Calculated properties

At the r2SCAN level, BaBi₂Nb₂O₉ (barium bismuth niobate) [Cmc2₁, orthorhombic] shows an entropy of lattice vibrations at 50 K of 38 J/(mol K), an entropy of lattice vibrations at 100 K of 105 J/(mol K), an entropy of lattice vibrations at 200 K of 234 J/(mol K), an entropy of lattice vibrations at 298 K of 337 J/(mol K), an entropy of lattice vibrations at 600 K of 553 J/(mol K) and an entropy of lattice vibrations at 1000 K of 724 J/(mol K).

According to PET-OMAD-S (machine-learned potential), Mg₃GaN [Pm3̄m, cubic] has a min. optical phonon freq. at Γ (imag. as negative) of 148.3 cm-1, a mean linear thermal expansivity at 300 K of 14.99 ×10⁻⁶ K⁻¹, a Grüneisen constant γ at 300 K of 1.407, an isobaric heat capacity at 300 K of 111.70 J/(mol K) and a standard entropy at 298.15 K of 132.20 J/(mol K).

At the r2SCAN level, WPd₂Pt₃ [Cmmm, orthorhombic] shows an E_above_hull of 26 meV atom⁻¹, a cohesive energy of 5.73 eV atom⁻¹, a DOS(E_F) of 0.59 per eV per atom, a bare electronic specific heat coefficient γ of 8.34 mJ/(mol K²), a density of 18 g/cc and a formation energy per atom including spin-orbit coupling of -0.183 eV atom⁻¹.

At the r2SCAN level, Zr₄Ni₃Al₁₆ [P4/mmm, tetragonal] shows an E_above_hull of 83 meV atom⁻¹, a cohesive energy of 4.58 eV atom⁻¹, a DOS(E_F) of 0.40 per eV per atom, a bare electronic specific heat coefficient γ of 21.8 mJ/(mol K²) and a density of 4.34 g/cc.

At the r2SCAN level, Nb₂MoMn [Pmma, orthorhombic] shows an E_above_hull of 67 meV atom⁻¹, a cohesive energy of 5.45 eV atom⁻¹, a DOS(E_F) of 0.58 per eV per atom, a bare electronic specific heat coefficient γ of 5.48 mJ/(mol K²) and a density of 8.71 g/cc.

At the r2SCAN level, CaRu₂O₆ [P3̄1m, trigonal] shows a heat capacity at 50 K and constant volume of 21.6 J/(mol K), a heat capacity at 100 K and constant volume of 63.9 J/(mol K), a heat capacity at 200 K and constant volume of 131.4 J/(mol K), a heat capacity at 298 K and constant volume of 169.2 J/(mol K), a heat capacity at 600 K and constant volume of 207.9 J/(mol K) and a heat capacity at 1000 K and constant volume of 217.8 J/(mol K).

At the a learned potential, harmonic, on a structure that the potential relaxed and DFT didn't level, Hf₂Zr₃Ir₃ [P6₃/mcm, hexagonal] shows an upper edge divided by lower edge of the lowest-frequency gap in the phonon spectrum computed with a machine-learning force field (1 without a gap) of 1, a zero-point vibrational energy (ZPVE) from a machine-learning interatomic potential of 23.2 meV atom⁻¹ and a vibrational entropy at 298 K from a machine-learning potential of 320.0 J/(mol K).

According to PBEsol+DMFT, Mo₃Ir₂Cu₃ [R32, rhombohedral] has an electronic specific heat coefficient of 20.384 mJ/(mol K²).

At the r2SCAN level, FeZnGe₄ [I4/mcm, tetragonal] shows an E_above_hull of 191 meV atom⁻¹, a cohesive energy of 3.43 eV atom⁻¹, a DOS(E_F) of 0.19 per eV per atom, a bare electronic specific heat coefficient γ of 2.70 mJ/(mol K²) and a density of 7.36 g/cc.

According to PBEsol+DMFT, Zr2Cr2CN3 [Imm2] has an electronic specific heat coefficient of 24.096 mJ/(mol K²).

According to PBEsol+DMFT, Al₃NiRu [P3m1, trigonal] has an electronic specific heat coefficient of 9.210 mJ/(mol K²).

According to r2SCAN, Cu₂MgSn₃S₈ [R3̄m, rhombohedral] has a heat capacity at 50 K and constant volume of 78 J/(mol K), a heat capacity at 100 K and constant volume of 181 J/(mol K), a heat capacity at 200 K and constant volume of 284 J/(mol K), a heat capacity at 298 K and constant volume of 316 J/(mol K), a heat capacity at 600 K and constant volume of 340 J/(mol K) and a heat capacity at 1000 K and constant volume of 346 J/(mol K).

At the r2SCAN level, Mg₂Pt₃Si [R3̄m, rhombohedral] shows an E_above_hull of 0.0 meV atom⁻¹, a cohesive energy of 5.06 eV atom⁻¹, a DOS(E_F) of 0.24 per eV per atom, a bare electronic specific heat coefficient γ of 3.42 mJ/(mol K²), a density of 11.44 g/cc and a formation energy per atom including spin-orbit coupling of -0.847 eV atom⁻¹.

According to r2SCAN, Mg₄HfAg₅ [P4/mmm, tetragonal] has an E_above_hull of 43 meV atom⁻¹, a cohesive energy of 2.90 eV atom⁻¹, a DOS(E_F) of 0.37 per eV per atom, a bare electronic specific heat coefficient γ of 8.6 mJ/(mol K²), a density of 7.40 g/cc and a formation energy per atom including spin-orbit coupling of -0.148 eV atom⁻¹.

According to r2SCAN+U, double perovskite Sr₂ErMoO₆ has an entropy of lattice vibrations at 50 K of 19 J/(mol K), an entropy of lattice vibrations at 100 K of 68 J/(mol K), an entropy of lattice vibrations at 200 K of 163 J/(mol K), an entropy of lattice vibrations at 298 K of 239 J/(mol K), an entropy of lattice vibrations at 600 K of 395 J/(mol K) and an entropy of lattice vibrations at 1000 K of 518 J/(mol K).

At the PBEsol+DMFT level, a film, in (111) orientation, of Pt (platinum) (about 9 Å thick, with nickel in place of the outermost platinum) shows an electronic specific heat coefficient of 11.07 mJ/(mol K²).

According to r2SCAN, Ru2MnGe [Fm-3m] has an E_above_hull of 0.0 meV atom⁻¹, a cohesive energy of 5.28 eV atom⁻¹, a DOS(E_F) of 0.52 per eV per atom, a bare electronic specific heat coefficient γ of 4.96 mJ/(mol K²) and a density of 10.29 g/cc.

According to r2SCAN, Ni₅RuRh₆ [Cmmm, orthorhombic] has an E_above_hull of 50 meV atom⁻¹, a cohesive energy of 5.14 eV atom⁻¹, a DOS(E_F) of 1.01 per eV per atom, a bare electronic specific heat coefficient γ of 28.7 mJ/(mol K²) and a density of 11.11 g/cc.

According to r2SCAN, Y₂Co₃Ga₉ [Cmcm, orthorhombic] has an E_above_hull of 0.0 meV atom⁻¹, a cohesive energy of 3.88 eV atom⁻¹, a DOS(E_F) of 0.35 per eV per atom, a bare electronic specific heat coefficient γ of 11.6 mJ/(mol K²) and a density of 7.56 g/cc.

At the r2SCAN level, ZnIn₂Ga₃ [Cm, monoclinic] shows an E_above_hull of 63 meV atom⁻¹, a cohesive energy of 2.41 eV atom⁻¹, a DOS(E_F) of 0.31 per eV per atom, a bare electronic specific heat coefficient γ of 4.38 mJ/(mol K²) and a density of 6.84 g/cc.

According to PBEsol+DMFT, VZrCN [P4mm] (on the lattice of TiZrCN) has an electronic specific heat coefficient of 12.624 mJ/(mol K²).

At the r2SCAN level, TiNb₁₄Sn [P4/mmm, tetragonal] shows an E_above_hull of 43 meV atom⁻¹, a cohesive energy of 6.16 eV atom⁻¹, a DOS(E_F) of 1.18 per eV per atom, a bare electronic specific heat coefficient γ of 44.5 mJ/(mol K²), a density of 8.37 g/cc and a formation energy per atom including spin-orbit coupling of -0.031 eV atom⁻¹.

At the r2SCAN level, β-lead dioxide (PbO2) shows a heat capacity at 50 K and constant volume of 15.0 J/(mol K), a heat capacity at 100 K and constant volume of 31.5 J/(mol K), a heat capacity at 200 K and constant volume of 51.0 J/(mol K), a heat capacity at 298 K and constant volume of 61.2 J/(mol K), a heat capacity at 600 K and constant volume of 70.8 J/(mol K) and a heat capacity at 1000 K and constant volume of 73.2 J/(mol K). Experiment gives PbO2 (P42/mnm) a heat capacity of 64.64 J/(mol K) (298 K).

According to r2SCAN, Sc4Ru2GaSn [R-3m] has an E_above_hull of 93 meV atom⁻¹, a cohesive energy of 4.95 eV atom⁻¹, a DOS(E_F) of 0.46 per eV per atom, a bare electronic specific heat coefficient γ of 8.64 mJ/(mol K²), a density of 6.51 g/cc and a formation energy per atom including spin-orbit coupling of -0.602 eV atom⁻¹.